First-principles data

Q: What does DFT (PBEsol) give for MoZnAl2 (I-4m2)?
A: The G_Hill is 107.2 GPa, the aggregate Young's modulus Y (VRH) is 259.9 GPa, the C11 is 262.4 GPa, the C12 is 133.8 GPa, the C13 is 66.23 GPa and the C33 is 296.6 GPa.

Q: What does r2SCAN+rVV10 give for Ag3Sn(0001) surface (P63/mmc) (9.5 Å film) (remark: doubtful: it includes the strain energy of another functional's geometry)?
A: The E_surf is 0.92 J/m2.

Task: estimate the r2SCAN meta-GGA result for Cu2MnSnSe3S (Cm).
Answer: Cu 3d orbital occupancy per atom 9.8, centre of gravity of the occupied Cu 3d states with respect to the top of the valence band -1.86 eV, Mn 3d orbital occupancy per atom 5.3, centre of gravity of the occupied Mn 3d states with respect to the top of the valence band -3.33 eV, Sn 5s orbital occupancy per atom 1.3 and centre of gravity of the occupied Sn 5s states with respect to the top of the valence band -8.63 eV

When Ru (P63/mmc) is measured, the bulk modulus is 316 GPa.
Task: estimate the r2SCAN meta-GGA result for Ru.
Answer: bulk modulus 340 GPa

Task: estimate the HSE06 hybrid DFT result for alpha-CaCl2·4H2O.
Answer: computed E_g 6.79 eV

Task: estimate the HSE06+SOC result for holes in LaBiO4 (I41/a).
Answer: absolute Seebeck coefficient S(T = 300 K) at doping level N = 1e+18 cm⁻³ 779 μV K⁻¹, absolute Seebeck coefficient S(T = 300 K) at doping level N = 1e+19 cm⁻³ 581 μV K⁻¹, absolute Seebeck coefficient S(T = 300 K) at doping level N = 1e+20 cm⁻³ 382 μV K⁻¹ and absolute Seebeck coefficient S(T = 300 K) at doping level N = 1e+21 cm⁻³ 182 μV K⁻¹

Task: estimate the DFT (PBEsol) result for BaCoO2 (P4/nmm) (remark: not the ground state).
Answer: magnetic moment 0.67 Bohr magnetons per atom

Q: What does optB88-vdW give for Ir5Cd (P4/mmm)?
A: The electronic DOS in a window of about ±0.2 eV centered on the Fermi energy is 1.005 states/eV per atom.

Task: estimate the r2SCAN0 result for Ba5Nb4O15 (P-3m1).
Answer: high-frequency dielectric constant ε_∞ 4.17

Task: estimate the HSE06 hybrid DFT result for CaB2C6 (Fmm2).
Answer: computed direct band gap 1.02 eV

Q: What does PBEsol+SOC give for BaIr2B2 (I4/mmm)?
A: The ω_p (E ∥ a) is 3.4 eV and the c-axis plasma frequency is 2.7 eV.

Q: What does HSE06 hybrid DFT give for MgCd4Te5 (I-4m2) (-2% biaxial strain in the (001) plane) (remark: without LO-TO splitting)?
A: The maximum zone-center phonon frequency (no LO-TO splitting) is 279 1/cm.

Q: What does r2SCAN meta-GGA give for MnSn2 (I4/mcm) (remark: with spin-orbit coupling)?
A: The E_hull (compound itself excluded from the hull) is 52 meV atom⁻¹.

Task: estimate the r2SCAN meta-GGA result for ordered Ba2Mg0.5Zn0.5 (P4/mmm).
Answer: μ_0M 0.001 T and spin polarisation at the Fermi level 12 %

Task: estimate the r2SCAN meta-GGA result for the (100) surface of Ba2TbNbO6 (I4/m) (5.9 Å film).
Answer: magnetic moment 0.60 Bohr magnetons per atom

Q: What does DFT (PBEsol) give for ScAl6GaAs8 (P3m1)?
A: The V/N is 23.5 Å³ per atom.